First-principles data

thulium iridium boride TmIr4B4 in P42/nmc by PBE (remark: 4f moments left out) -> total magnetic moment 0.00 μB/formula unit
BiF3 in R-3c by r2SCAN+rVV10 -> total magnetic moment 0.00 μB/formula unit
strontium lanthanum iron oxide SrLaFeO4 in P4/mmm by r2SCAN+U -> total magnetic moment 0.00 μB/formula unit
Y5Al3C4 in P4/mbm by r2SCAN+rVV10 -> total magnetic moment 0.00 μB/formula unit
strontium tin oxide Sr4SnO5 in P21/c by r²SCAN -> total magnetic moment 0.00 μB/formula unit
L10 iron palladium by r²SCAN -> total magnetic moment 3.49 μB/formula unit
LiSi3P3 in Pbam by r²SCAN -> total magnetic moment 0.00 μB/formula unit
thallium palladium indium chloride TlPdInCl6 in P312 by r2SCAN+rVV10 -> total magnetic moment 0.00 μB/formula unit
Pd8Ge in I4/mmm by r²SCAN -> total magnetic moment 0.00 μB/formula unit
lithium vanadium oxide LiVO2 in P3m1 by r2SCAN+U -> total magnetic moment 0.00 μB/formula unit
PdCo2 in C2/m by LDA (remark: another spin order may be lower) -> total magnetic moment 3.76 μB/formula unit
Au-In compound AuIn2 in P21/c by PBE -> total magnetic moment 0.00 μB/formula unit
HfPtTeSe6 in P2/m by r2SCAN+rVV10 -> total magnetic moment 0.00 μB/formula unit
L11 CuNi in R-3m by BLYP -> total magnetic moment 0.00 μB/formula unit
KMnI3 in P63/mmc by PBE -> total magnetic moment 0.00 μB/formula unit
MgRu in P21 by r²SCAN -> total magnetic moment 0.00 μB/formula unit
hexagonal Gd2O2S in P-3m1 by PBEsol (remark: other calculations of this phase find no net moment) -> total magnetic moment 14.0 μB/formula unit
RhPtSi2 in P21/m by r²SCAN -> total magnetic moment 0.00 μB/formula unit
LiPN2 in P41212 by r²SCAN -> total magnetic moment 0.00 μB/formula unit
calcium ruthenium nitride CaRuN in P42/mmc by r²SCAN (remark: the magnetic order is undecided) -> total magnetic moment 0.13 μB/formula unit
Sr7Sn10As12 in P-1 by r2SCAN+rVV10 -> total magnetic moment 0.00 μB/formula unit
palladium tin oxide Pd3SnO5 in Pmmm by r2SCAN+rVV10 (remark: the magnetic order is undecided) -> total magnetic moment 0.93 μB/formula unit
Ni6Ge2Si in P-62m by r²SCAN -> total magnetic moment 0.00 μB/formula unit
Li-Rh-Pb compound Li2RhPb in F-43m by r2SCAN+rVV10 -> total magnetic moment 0.00 μB/formula unit